DFT results

| Compound | Symmetry | Theory | Remark | Magnetic moment [μB/formula unit] |
|---|---|---|---|---|
| rock-salt CoO | Fm-3m | vdW-DF3-opt2 | in its own antiferromagnetic order | 0.00 |
| NaAlSe₂ | I-42d | HSE06 | - | 0.00 |
| Gd₄CoCd | F-43m | r²SCAN | - | 0.00 |
| MnCo₇ | Cmm2 | PBE+D2 | another spin order may be lower | 14.03 |
| Hf₃Fe₂Au | P4/mmm | r²SCAN | - | 0.00 |
| CeCu₂Si₂ | I4/mmm | r²SCAN | - | 0.00 |
| ThP₂O₇ (thorium pyrophosphate) | P2₁2₁2₁ | r²SCAN | - | 0.00 |
| Sr3SbFeO6 | R-3c | r²SCAN | another spin order may be lower | 4.65 |